According to GGA-PBEsol, ordered Hg0.25Zn0.75S (space group Cm) (at 0.5 GPa) has a softest optical mode frequency at q = 0 (negative if unstable) of 31.58 cm⁻¹. According to HSE06, intermetallic VNi6Bi (space group P4/mmm) (-3% biaxial strain in the (001) plane) has a softest optical mode frequency at q = 0 (negative if unstable) of -50.93 cm⁻¹. At the rVV10 level, Mo2SSeTe2 (space group Cm) shows a softest optical mode frequency at q = 0 (negative if unstable) of 85.71 cm⁻¹. According to GGA-PBEsol, the lanthanum nickel silicide La2NiSi (space group R3m) has a softest optical mode frequency at q = 0 (negative if unstable) of 109.0 cm⁻¹, a ρ_ab (phonon-limited, 300 K) of 91.11 uOhm cm, a phonon contribution to the c-axis resistivity at room temperature of 91.64 uOhm cm, a λ_e-ph of 0.557 and an electron mean free path at room temperature of 2.650 nm. At the r²SCAN level, In4GaP5 (space group I-4) (-3% uniaxial strain along [100]) shows a softest optical mode frequency at q = 0 (negative if unstable) of 79.94 cm⁻¹. According to GGA-PBEsol, SiO2 (space group P1) has a softest optical mode frequency at q = 0 (negative if unstable) of 48.39 cm⁻¹. According to HSE06, intermetallic Rh2Al2Sn (space group P-3m1) (on the lattice of Rh2In2Sn) has a softest optical mode frequency at q = 0 (negative if unstable) of 100.2 cm⁻¹. At the r2SCAN+rVV10 level, the lead oxide Pb3O4 (space group P2_1/c) (on the lattice of Sn3O4) shows a softest optical mode frequency at q = 0 (negative if unstable) of 58.39 cm⁻¹. According to vdW-DF-cx, the cesium magnesium thallium fluoride CsMgTlF4 (space group I4mm) has a softest optical mode frequency at q = 0 (negative if unstable) of 48.68 cm⁻¹. According to GGA-PBEsol, Sr6STeSe4 (space group C2/m) has a softest optical mode frequency at q = 0 (negative if unstable) of 78.44 cm⁻¹, a relative permittivity ε_r (electronic contribution, averaged over directions) of 5.478 and a n_∞ (orientational average) of 2.341. At the PET-MAD-S 1.6 (machine-learned potential) level, intermetallic NaCdBi (space group F-43m) shows a softest optical mode frequency at q = 0 (negative if unstable) of 95.27 cm⁻¹. At the PET-OMAD-S (machine-learned potential) level, IrAgTe4 (space group P2/m) (at 1 GPa) shows a softest optical mode frequency at q = 0 (negative if unstable) of 54.67 cm⁻¹. At the PET-OMat-S (machine-learned potential) level, CoNi6Cu5 (space group Immm) shows a softest optical mode frequency at q = 0 (negative if unstable) of 126.4 cm⁻¹. At the r²SCAN level, ordered Ga0.4Al0.6N (space group Imm2) (at 20 GPa) shows a softest optical mode frequency at q = 0 (negative if unstable) of 132.9 cm⁻¹, an average lattice thermal conductivity at room temperature of 153.1 W m-1 K-1 and an isotropic average of the lattice thermal conductivity tensor at room temperature in the absence of isotopic disorder of 165.3 W m-1 K-1. According to r²SCAN, the lanthanum silver gold silicide La2Ag3AuSi4 (space group C222) has a softest optical mode frequency at q = 0 (negative if unstable) of 70.92 cm⁻¹. According to PET-OMat-S (machine-learned potential), InAl2NP2 (space group Imm2) has a softest optical mode frequency at q = 0 (negative if unstable) of 117.4 cm⁻¹. According to r²SCAN, the copper mercury lead telluride Cu2HgPbTe4 (space group I-42m) has a softest optical mode frequency at q = 0 (negative if unstable) of 36.13 cm⁻¹. According to SevenNet-0 (machine-learned potential), intermetallic BaLaPt2Bi2 (space group P-3m1) (on the lattice of BaLaNi2Bi2) has a softest optical mode frequency at q = 0 (negative if unstable) of 37.67 cm⁻¹. According to rVV10, 3R-GaSe (+2% uniaxial strain along [1-100]) has a softest optical mode frequency at q = 0 (negative if unstable) of 54.00 cm⁻¹. At the MACE-MPA-0 (machine-learned potential) level, FeCuB2 (space group Imm2) shows a softest optical mode frequency at q = 0 (negative if unstable) of 132.8 cm⁻¹. At the GGA-PBEsol level, hexagonal InFeO3 (space group P63/mmc) (at 3 GPa) (remark: not the ground state; doubtful) shows a softest optical mode frequency at q = 0 (negative if unstable) of 82.37 cm⁻¹. At the GGA-PBEsol level, Cu2HgGeSTe2Se (space group Cm) shows a softest optical mode frequency at q = 0 (negative if unstable) of 30.09 cm⁻¹. At the r2SCAN+D3(BJ)-ATM level, shcherbinaite (V2O5) (+0.75% shear strain between [010] and [100]) shows a softest optical mode frequency at q = 0 (negative if unstable) of 65.10 cm⁻¹, a relative permittivity ε_r (electronic contribution, averaged over directions) of 5.134 and a n_∞ (orientational average) of 2.266. Experiment gives unstrained V2O5 (Pmmn) an electronic permittivity of 4 and a refractive index of 2.42. At the GGA-PBEsol level, ordered Ba0.5Sr0.5Ni2 (space group Immm) shows a softest optical mode frequency at q = 0 (negative if unstable) of 77.51 cm⁻¹. At the GGA-PBEsol level, intermetallic FeNiAl2 (space group P4/mmm) shows a softest optical mode frequency at q = 0 (negative if unstable) of 199.4 cm⁻¹. According to r²SCAN, the titanium gold nitride Ti3AuN (space group Pm-3m) (+3% biaxial strain in the (001) plane) has a softest optical mode frequency at q = 0 (negative if unstable) of 120.1 cm⁻¹. At the PET-OMat-S (machine-learned potential) level, the rubidium zinc arsenide RbZnAs (space group P6_3/mmc) shows a softest optical mode frequency at q = 0 (negative if unstable) of 41.41 cm⁻¹. At the r²SCAN level, ordered Ge0.5Sn0.5S (space group C2/m) shows a softest optical mode frequency at q = 0 (negative if unstable) of -104.5 cm⁻¹. At the r²SCAN level, intermetallic Pt4Zn6LiAu (space group I4/mmm) shows a softest optical mode frequency at q = 0 (negative if unstable) of 60.19 cm⁻¹. At the GGA-PBEsol level, Mg2Si2Bi3Sb (space group C2) shows a softest optical mode frequency at q = 0 (negative if unstable) of 24.33 cm⁻¹. At the PET-OMat-S (machine-learned potential) level, ordered HgSn0.5Ge0.5P2 (space group I-4) shows a softest optical mode frequency at q = 0 (negative if unstable) of 34.84 cm⁻¹. At the PET-OMat-S (machine-learned potential) level, ordered In0.25Ga0.25Al0.5N (space group I-42m) (+2.4% biaxial strain in the (001) plane) shows a softest optical mode frequency at q = 0 (negative if unstable) of 165.6 cm⁻¹.